Simulation summary

[HSE06 + SOC] β-hafnium nitride iodide, n-type conduction: absolute Seebeck coefficient S(T = 900 K) at doping level N = 1e+18 cm⁻³ = -679 μV K⁻¹, absolute Seebeck coefficient S(T = 900 K) at doping level N = 1e+19 cm⁻³ = -484 μV K⁻¹, absolute Seebeck coefficient S(T = 900 K) at doping level N = 1e+20 cm⁻³ = -286 μV K⁻¹, absolute Seebeck coefficient S(T = 900 K) at doping level N = 1e+21 cm⁻³ = -94 μV K⁻¹
[HSE06] DyMgIn in No. 189, p-type conduction: absolute Seebeck coefficient S(T = 900 K) at doping level N = 1e+18 cm⁻³ = -26 μV K⁻¹, absolute Seebeck coefficient S(T = 900 K) at doping level N = 1e+19 cm⁻³ = -26 μV K⁻¹, absolute Seebeck coefficient S(T = 900 K) at doping level N = 1e+20 cm⁻³ = -24 μV K⁻¹, absolute Seebeck coefficient S(T = 900 K) at doping level N = 1e+21 cm⁻³ = 28 μV K⁻¹
[HSE06 + SOC] calcium selenite (CaSeO3) in No. 14, p-type conduction: absolute Seebeck coefficient S(T = 900 K) at doping level N = 1e+18 cm⁻³ = 831 μV K⁻¹, absolute Seebeck coefficient S(T = 900 K) at doping level N = 1e+19 cm⁻³ = 632 μV K⁻¹, absolute Seebeck coefficient S(T = 900 K) at doping level N = 1e+20 cm⁻³ = 434 μV K⁻¹, absolute Seebeck coefficient S(T = 900 K) at doping level N = 1e+21 cm⁻³ = 233 μV K⁻¹
[HSE06 + SOC] Ruddlesden–Popper Ba3Zr2O7, n-type conduction: absolute Seebeck coefficient S(T = 900 K) at doping level N = 1e+18 cm⁻³ = -606 μV K⁻¹, absolute Seebeck coefficient S(T = 900 K) at doping level N = 1e+19 cm⁻³ = -409 μV K⁻¹, absolute Seebeck coefficient S(T = 900 K) at doping level N = 1e+20 cm⁻³ = -218 μV K⁻¹, absolute Seebeck coefficient S(T = 900 K) at doping level N = 1e+21 cm⁻³ = -93 μV K⁻¹